Computed values

r2SCAN predicts that Y4ScS4 (I4/m, No. 87) has an interband contribution to ε_2 at 0.5 eV of 39, an interband contribution to ε_2 at 0.75 eV of 36, an interband contribution to ε_2 at 1 eV of 34, an interband contribution to ε_2 at 1.25 eV of 27, an interband contribution to ε_2 at 1.5 eV of 20 and an interband contribution to ε_2 at 2 eV of 7.2. r²SCAN+rVV10 and r²SCAN gives Sr4SnS5 (I4, No. 79) a ν of the strongest IR band of 152 cm^-1, a maximum IR mode intensity of 1427 km/mol, a summed IR intensity ΣI_IR of 4227 km/mol and an ω_LO,max of 290 cm^-1. r²SCAN+rVV10 gives a-SiZrAlBOxNy (Si:Zr:Al:B = 46:24:19:11, O:N = 76:24) (remark: a learned potential made the glass) a mass density (ρ) of 3.323 g/cm3, an elastic modulus (E) of 101.425 GPa, an average coordination number of the cations of 4.405, a mean bond length of 1.822 Å and an energy of formation ΔE_f of -2.594 eV per atom. r2SCAN gives Sr4CaO5 (I4/m, No. 87) an electron band mass of 0.54 m_e. r2SCAN predicts that Ni3CuZn2 (P4/mmm, No. 123) has a Ni 3d projected DOS at the Fermi level (states/eV per Ni atom) of 0.48, a Cu 3d projected DOS at the Fermi level (states/eV per Cu atom) of 0.11 and a Zn 3d projected DOS at the Fermi level (states/eV per Zn atom) of 0.009. r2SCAN predicts that Y3Pt8Ag (R3m, No. 160) has a calculated E_gap with SO coupling of 0.00 eV. r²SCAN+rVV10 predicts that copper aluminum ditelluride (Pm, No. 6) has a mean onsite force constant of the copper atoms of 46 N/m, a mean onsite force constant of the aluminum atoms of 123 N/m and a mean onsite force constant of the tellurium atoms of 109 N/m. r²SCAN-L gives LaGaSi (P-6m2, No. 187) a N(E) within ~0.2 eV of E_F of 0.310 states/eV per atom and an average v_F of 4.505 10⁵ m/s. r²SCAN+rVV10 predicts that CsKPtP2 (Cmcm) has a K NQCC (absolute value) of 3.29 MHz, a highest ν_NQR(K) of 1.65 MHz, an electric field gradient (EFG) V_zz at phosphorus nuclei of 4.36 ×10²¹ V/m² and a P quadrupolar asymmetry parameter η_Q of 0.56. r2SCAN predicts that a neutral Sc-site vacancy (V_Sc) in calcium scandium germanate garnet (Sc-rich) has an E_f (unrelaxed) of 16.20 eV and a total moment difference (final − initial) of 1 μB. r²SCAN+rVV10 predicts that Mg2P2Se6 (C2/m, No. 12) (T/K = 300) has a frequency at which the normalised accumulated lattice thermal conductivity reaches 50% of 42 cm^-1 and a frequency at which the normalised accumulated lattice thermal conductivity reaches 90% of 79 cm^-1. vdW-DF2 gives TiS (P63/mmc) (+3% shear strain between [11-20] and [1-100]) a lowest optical-branch frequency at the BZ center (negative for an imaginary mode) of 202.8 cm^-1. r²SCAN+rVV10 predicts that C2H3BF4LiN (P21/c, No. 14) has a 46 component of the elastic stiffness tensor in Voigt notation of -3.8 GPa. HSE06 with spin–orbit coupling predicts that mobile holes (h⁺) in As2Se2S (C2/m, No. 12) has a peak relaxation-time-normalized power factor at 300 K of 11 ×10¹⁰ W/(m K² s), a peak relaxation-time-normalized power factor at 600 K of 26 ×10¹⁰ W/(m K² s) and a peak relaxation-time-normalized power factor at 900 K of 38 ×10¹⁰ W/(m K² s). r2SCAN gives Na6HCl5 (C2/m, No. 12) an electric field gradient (EFG) V_zz at hydrogen nuclei of 0.005 ×10²¹ V/m², a H quadrupolar asymmetry parameter η_Q of 0.37, a H NQCC (absolute value) of 0.0004 MHz and a highest ν_NQR(H) of 0.0003 MHz. PBEsol gives ScHf2O6 (P-62m) a V/N of 9.6 Å³/atom.